Formula; Space group; Theory; V/N [Å3/atom]
monoclinic CsH5K2Na2; C2/m, no. 12; DFT (PBEsol); 21.1
Li3TlRh2O6; C2/m; r2SCAN meta-GGA; 10.3